DFT results

1. Sr3Al2Sn3 [Cmcm]: r²SCAN sunlight absorbed by an opaque piece 51 %, daylight through a 10 nm film 21 %, width of hyperbolic range 0.00 eV, mean interband ε2 from 800 to 2500 nm 22
2. LaIrPF [P4/nmm]: r²SCAN sunlight absorbed by an opaque piece 59 %, daylight through a 10 nm film 31 %, width of hyperbolic range 0.00 eV, mean interband ε2 from 800 to 2500 nm 12
3. CaCuSi [P-6m2]: r²SCAN sunlight absorbed by an opaque piece 40 %, width of hyperbolic range 0.17 eV, mean interband ε2 from 800 to 2500 nm 13
4. Cs2BH4 [P21/m]: r2SCAN+rVV10 sunlight absorbed by an opaque piece 72 %, daylight through a 10 nm film 96 %, width of hyperbolic range 0.97 eV, mean interband ε2 from 800 to 2500 nm 1.3